Simulation summary

CuF$_4$Li$_2$ [Pc, #7], (10-2)-oriented surface
functional: DFT-r2SCAN
remark: may be polar
surface energy γ: 0.58 J/m²

Mn$_2$Na$_3$PuS$_6$ [C2/m, #12]
functional: DFT-HSE06
calculated band gap: 0.00 eV

L12 FePd$_3$ [Pm-3m, #221]
functional: DFT-r2SCAN
volume-specific absorption cross-section σ$_{abs}$/V of a small sphere in H₂O (400–700 nm): 12 μm²/μm³
volume-specific absorption cross-section σ$_{abs}$/V of a small sphere in H₂O (700–1350 nm): 3.6 μm²/μm³

chalcopyrite-ordered In$_{0.5}$Ga$_{0.5}$As, substitutional Mg impurity at the In site
functional: DFT-HSE06
acceptor ionization energy (-1/0): 0.02 eV
charge-state transition level (-1/0) under the CBM: 0.84 eV

TiRu on GaN(000-1)
functional: r2SCAN with HSE06 band edges
remark: this method failed its lab check
Schottky barrier height for electrons: 1.34 eV
Schottky barrier height for holes: 1.82 eV

FePtRhV [Pmmm, #47]
functional: DFT-r2SCAN
incompressibility: 217 GPa

AsSc$_4$Se$_4$ [I4/m, #87]
functional: DFT-r2SCAN
unscreened Drude plasma energy: 2.86 eV
lowest plasmon energy ħω_pl: 0.93 eV
photon-energy span of the clear window above the plasmon: 0.00 eV
α$_s$ (opaque sample): 67 %
daylight transmittance of a 10 nm film: 43 %
hyperbolic spectral bandwidth Δ(ħω): 0.00 eV

AlO$_{12}$Re$_4$ [P2$_1$/c, #14]
functional: DFT-r2SCAN
magnetization M: 0.00 Bohr magnetons per atom

InO$_3$Pr [Pnma, #62]
functional: DFT-r2SCAN
⟨ħω_LO⟩: 59 meV

C$_4$MoTa$_2$W [Pmm2, #25]
functional: DFT-r2SCAN
ρ(300 K): 81.5 micro-ohm cm

BaBi$_2$Ca$_2$ [P-3m1, #164]
functional: r2SCAN with spin–orbit coupling
remark: The undoped crystal's own electrons and holes change the coefficient by 10 μV/K or more up to 10¹⁸ per cm³ at 900 K, and the second set's often at heavier doping and lower temperature too. Those values hang on the gap, and on giving electrons and holes the same relaxation time. r2SCAN usually makes a gap too narrow. HSE06 gives these bands a gap of 1.18 eV
relaxation-time-normalized electrical conductivity of the undoped crystal at 600 K: 0.00026 ×10¹⁸ per Ω m s
relaxation-time-normalized electrical conductivity of the undoped crystal at 900 K: 0.017 ×10¹⁸ per Ω m s

ordered Ga$_{0.2}$Al$_{0.8}$P [I-4, #82], +0.8% equibiaxial strain in (001)
functional: DFT-r2SCAN
lowest q = 0 optical phonon frequency ν$_{opt}$ (minus sign if imaginary): 148.1 1/cm
direction-averaged lattice contribution to the thermal conductivity at 300 K: 43.11 W m-1 K-1
κ$_{lat}$ ⊥ c at 300 K: 43.59 W m-1 K-1
c-axis κ$_{lat}$ at 300 K: 42.15 W m-1 K-1
average κ$_L$ at 300 K (isotopically pure): 44.09 W m-1 K-1

Al$_2$MoNi$_3$ [P4/mmm, #123]
functional: BEEF-vdW
lowest q = 0 optical phonon frequency ν$_{opt}$ (minus sign if imaginary): 126.3 1/cm

Y8Si3Te4S [R-3m]
functional: r2SCAN+rVV10
formation energy per atom: -1.51 eV atom⁻¹

manganese cordierite Al$_4$Mn$_2$O$_{18}$Si$_5$
functional: r2SCAN+U
Mn-projected mean phonon frequency: 189 1/cm
Al-projected mean phonon frequency: 487 1/cm
Si-projected mean phonon frequency: 604 1/cm
O-projected mean phonon frequency: 514 1/cm

CrIr$_3$ [Pm-3m, #221]
functional: DFT-r2SCAN
lattice constant a: 3.806 Å
crystal density: 18.93 g/cm³
mean distance to the closest neighbouring atom: 2.691 Å
d$_{min}$(Cr–first shell): 2.691 Å
first-shell Cr bond distance (max.): 2.691 Å
experiment: a = 3.801 Å (α', ordered Cu3Au type)